First-principles data

Q: What does r2SCAN + SOC give for RhPt6Zn (P4/mmm)?
A: The upper limit of the energy product is 11 kJ/m³ and the total spin magnetisation (μ₀M_spin) is 0.24 T.

Q: What does DFT-HSE06 give for LiBaAs (P-6m2)?
A: The calculated largest spacing between adjacent energy levels near the Fermi level is 1.231 eV and the calculated energy gap between occupied and unoccupied states is 1.231 eV.

Task: estimate the DFT-r2SCAN result for the (001) surface of LaNi3PdGa (P2/m).
Answer: ΔE_H2O* (r2SCAN) -0.76 eV

Task: estimate the DFT-r2SCAN result for a (110) slab of BaSi6N8 (Imm2) (outermost layer half a layer of Ba, subsurface N).
Answer: avg. surface energy γs 1.87 J m⁻², energy of filled surface states above the top of the valence band 0.11 eV, energy of the lowest unoccupied surface state below the CBM 0.58 eV and mean direction-averaged surface stress (tensile positive) -0.8 N/m

Q: What does r2SCAN with HSE06 band edges give for an arsenic-for-selenium substitution (AsSe) in marcasite-type iron diselenide (defect formation energy minimized over growth conditions) (remark: further charges may be stable)?
A: The ΔEf(q = 0) with the Fermi energy at the VBM is 0.84 eV and the ΔEf(q = -1) with the Fermi energy at the VBM is 1.48 eV.

Q: What does DFT-r2SCAN give for Ti2Co2NiCuInGa (Pmm2)?
A: The shear modulus μ is 78 GPa and the Young's modulus is 202 GPa.

Q: What does r2SCAN+rVV10 shifted to the HSE06 gap give for Cs2NaGaP2 (Ibam)?
A: The refractive index in the long-wavelength limit is 2.54, the clamped-ion dielectric permittivity ε(∞) is 6.43, the refractive index at 589 nm is 2.85, the optical birefringence (λ → ∞) is 0.157, the Δn(589 nm) is 0.263 and the direct absorption edge (α = 1 μm⁻¹) is 2.37 eV.

Task: estimate the DFT (LDA) result for Zr2S (P63/mmc).
Answer: calculated bandgap 0.0 eV

Task: estimate the DFT-r2SCAN result for Sc4HfTaCo6 (I4/mmm).
Answer: ΔHf -0.4 eV atom⁻¹

Q: What does DFT-r2SCAN give for Mg4RhGe (C2/c)?
A: The ΔHf is -0.3 eV atom⁻¹.

Q: What does DFT-r2SCAN give for HgTiTeO6 (P-31c)?
A: The E_above_hull is 3 meV/atom, the energy of cohesion is 4.37 eV atom⁻¹, the calculated density is 6.84 g cm⁻³ and the formation energy with SOC is -1.642 eV atom⁻¹.

Task: estimate the DFT-r2SCAN result for K6PbF8 (R-3).
Answer: K 3p orbital occupancy per atom 6.0, normalized first moment of the occupied K 3p projected density of states about the VBM -11.28 eV, Pb 6s orbital occupancy per atom 1.8, normalized first moment of the occupied Pb 6s projected density of states about the VBM -4.67 eV, Pb 6p orbital occupancy per atom 0.7 and normalized first moment of the occupied Pb 6p projected density of states about the VBM -3.00 eV